Simulation summary

1. monoclinic zirconia, Si–Sr defect pair (SiZr–SrZr): PBE0 (remark: the host may rearrange around Si_Zr–Sr_Zr(0); the host may rearrange around Sr_Zr(0); a level of Si_Zr–Sr_Zr may be missing) pairing energy (positive if bound) for (Si(Zr)–Sr(Zr))^{0} formed from Si(Zr)^{0} + Sr(Zr)^{0} 1.51 eV
2. theta-alumina (space group C2/m), Ga–N defect pair (GaAl–NO): r2SCAN pairing energy (positive if bound) for (Ga(Al)–N(O))^{3+} formed from Ga(Al)^{0} + N(O)^{3+} -0.51 eV, pairing energy (positive if bound) for (Ga(Al)–N(O))^{+} formed from Ga(Al)^{0} + N(O)^{+} 0.29 eV, pairing energy (positive if bound) for (Ga(Al)–N(O))^{0} formed from Ga(Al)^{0} + N(O)^{0} 0.27 eV, pairing energy (positive if bound) for (Ga(Al)–N(O))^{-} formed from Ga(Al)^{0} + N(O)^{-} 0.32 eV
3. monoclinic hafnium oxide, Ca–F defect pair (CaHf–FO): HSE06 (remark: the host may rearrange around Ca_Hf–F_O(+1); the host may rearrange around Ca_Hf(0)) pairing energy (positive if bound) for Fermi level at the host's own trapped hole's level 0.47 eV
4. 4H-silicon carbide, Sc–vacancy defect pair (ScSi–VSi): HSE06 (remark: Sc_Si–v_Si(-1) can rearrange into a lower defect; Sc_Si–v_Si can rearrange into a lower defect; v_Si can rearrange into a lower defect) pairing energy (positive if bound) for (Sc(Si)–V(Si))^{-} formed from Sc(Si)^{-} + V(Si)^{0} 0.25 eV